Calculated properties

crystal & space group & case & functional & result \\
\hline
SrLaAg2Ge2 & P-3m1 & - & r2SCAN meta-GGA & density of states within about 0.2 eV of the Fermi energy 0.575 states/eV per atom; direction-averaged ω$_p$ 2.981 eV; unscreened plasma energy in the basal plane 3.543 eV; Drude plasma energy ħω_p along the c axis 1.245 eV; directionally averaged resistivity–mean free path product 25.79 10⁻¹⁶ Ω m²; bulk resistivity × MFP, basal plane 18.27 10⁻¹⁶ Ω m² \\
hexagonal Nb$_3$S$_4$ & No. 176 & - & r2SCAN meta-GGA & electrical resistivity along the a axis at 300 K 1000 micro-ohm cm; c-axis resistivity at 300 K 170 micro-ohm cm \\
BaS3 & P-421m & electrons & HSE06 with spin–orbit coupling & thermopower at 600 K for a doping level of 1e+18 cm⁻³ -596 uV/K; thermopower at 600 K for a doping level of 1e+19 cm⁻³ -399 uV/K; thermopower at 600 K for a doping level of 1e+20 cm⁻³ -211 uV/K; thermopower at 600 K for a doping level of 1e+21 cm⁻³ -84 uV/K \\
quadruple perovskite LaCu$_3$Fe$_4$O$_{12}$ & - & - & r2SCAN+U and HSE06 & electronic part of the relative permittivity (ε$_{el}$) 7.54; vibrational part of the static dielectric constant 13.0; n 2.75; n$_{max}$ − n$_{min}$ 0.000; R (below E$_g$) 0.217; electronic contribution to the polarizability 33.5 Å³ per formula unit \\